{"formula": "VNi2Al", "sg": "P4/mmm", "case": "(001) plane strained biaxially by +2%", "xc": "r2SCAN", "remark": "without LO-TO splitting", "highest-frequency Γ mode without LO–TO splitting [1/cm]": 333}
{"formula": "Mg2Hg4S3Se3", "sg": "P2/m", "xc": "PBEsol", "remark": "without LO-TO splitting", "highest-frequency Γ mode without LO–TO splitting [1/cm]": 252}